Simulation summary

Within rVV10, Ge2STe3 in Cm is found to have a lowest optical phonon at the zone centre (negative if imaginary) of 45.09 cm⁻¹.
a stannite-type InZn2CuSe4(001) slab was studied in r2SCAN+rVV10, where its surface energy equals 0.68 J/m2.
Within r2SCAN+rVV10 with HSE06 band edges, orthorhombic PtSi(101) on monoclinic LaTaO4(100) (remark: this method failed a lab check: a barrier's change between two metals on one substrate) is found to have an electron barrier of 2.27 eV and a hole barrier of 2.73 eV.
Within r2SCAN meta-GGA, Cr_{Nb} in Au2Nb in P6/mmm (1-in-9 replacement) (remark: doubtful) is found to have a substitution energy of 0.93 eV.
Within r2SCAN+SOC, In4CdSb4Se in R3m (remark: The undoped crystal's own electrons and holes change the coefficient by 10 μV/K or more up to 10¹⁸ per cm³ at 300 K, up to 10¹⁹ at 600 K and up to 10²⁰ at 900 K, and the second set's often at heavier doping and lower temperature too. Those values, of which some even have their sign reversed, hang on the gap, and on giving electrons and holes the same relaxation time. r2SCAN can close a real gap. HSE06 gives these bands a gap of 0.09 eV) is found to have a undoped conductivity over relaxation time (300 K) of 0.48 ×10¹⁸ per Ω m s, a undoped conductivity over relaxation time (600 K) of 1.1 ×10¹⁸ per Ω m s and a undoped conductivity over relaxation time (900 K) of 1.9 ×10¹⁸ per Ω m s.
Hg4Br in C2/m was studied in r2SCAN+rVV10, where its interband ε2 (3 eV) equals 14 and its interband ε2 (5 eV) equals 4.8.
Within r2SCAN+D3(BJ), BeCd2ZnTe4 in R3m is found to have an electron effective mass of 0.13 m_e.
Ni2Fe5 in C2/m was studied in TM, where its computed band gap equals 0.00 eV.
Within DFT (PBEsol), Zn3Au2Pt in P4/mmm (lattice fixed to that of NiAu2Zn3) (remark: without LO-TO splitting) is found to have a highest zone-center phonon of 210 cm-1.
Within r2SCAN meta-GGA, a ScBC(0001) slab in P63/mmc is found to have a work function of 3.81 eV.
K3PaPu2S6 in C2/m was studied in r2SCAN+rVV10, where its magnetic moment equals 1.00 μB/atom.
I41/amd MoB(001) on Pm-3m NiAl(110) was studied in r2SCAN+rVV10, where its work of separation equals 3.75 J/m², its shortest distance across equals 2.02 Å and its contact potential equals -0.21 eV.
F_{O} in As2SO6 in P21212 (Wyckoff position 4c at (0.09, 0.24, 0.87), growth conditions giving the defect its lowest formation energy) was studied in r2SCAN+rVV10 with HSE06 band edges (remark: further charges may be stable), where its formation energy with Fermi level in mid gap equals 1.58 eV.
CsLiH4N2 in Pm was studied in DFT (PBEsol), where its hole mass (harmonic mean over directions) equals 1.198 m_e.
CrPd2Se6 in C2/m was studied in r2SCAN+rVV10, where its field gradient Vzz (Cr) equals 1.96 ×10²¹ V/m², its field gradient's asymmetry (Cr) equals 0.14, its quadrupole coupling size (Cr) equals 7.10 MHz and its highest NQR line (Cr) equals 3.56 MHz.
Within r2SCAN meta-GGA, W2Mo4AlGa in P-1 (P-1 order) is found to have a volume of 15.2 Å³/atom.